1. tetragonal lead(II) titanate (P4mm): r²SCAN holes' distance to the next band at their edge 2.38 eV, electrons' least distance to the next band, among the states near their edge 1.01 eV, holes' least distance to the next band, among the states near their edge 2.11 eV
2. LiHf2N3 (Cmcm): r²SCAN holes' distance to the next band at their edge 0.17 eV
3. NaCl-type copper monochloride: r2SCAN+rVV10 holes' distance to the next band at their edge 0.00 eV, holes' least distance to the next band, among the states near their edge 0.00 eV, distance from the electrons' edge to the other spin's 0.00 eV, distance from the holes' edge to the other spin's 0.00 eV
4. trigonal diindium trisulfide (P3̄m1): r²SCAN holes' distance to the next band at their edge 0.64 eV, electrons' least distance to the next band, among the states near their edge 0.71 eV, holes' least distance to the next band, among the states near their edge 0.06 eV, mean hole mass within the layers in r2SCAN 1.73 mₑ
5. K2Mn2SbP (P4mm): r²SCAN holes' distance to the next band at their edge 0.00 eV, electrons' least distance to the next band, among the states near their edge 0.07 eV, holes' least distance to the next band, among the states near their edge 0.00 eV
6. orthorhombic InSiHS (Pmn2₁): r2SCAN+rVV10 holes' distance to the next band at their edge 0.72 eV, electrons' least distance to the next band, among the states near their edge 0.14 eV, holes' least distance to the next band, among the states near their edge 0.59 eV, distance from the electrons' edge to the other spin's 0.00 eV, distance from the holes' edge to the other spin's 0.00 eV, mean hole mass within the layers 0.25 mₑ
7. cubic strontium metagermanate (Pm3̄m): r²SCAN holes' distance to the next band at their edge 0.00 eV, holes' least distance to the next band, among the states near their edge 0.00 eV, distance from the electrons' edge to the other spin's 0.00 eV, distance from the holes' edge to the other spin's 0.00 eV
8. GeH (P63/mmc): r²SCAN holes' distance to the next band at their edge 0.00 eV, electrons' least distance to the next band, among the states near their edge 0.04 eV, holes' least distance to the next band, among the states near their edge 0.00 eV, mean electron mass within the layers in r2SCAN 0.06 mₑ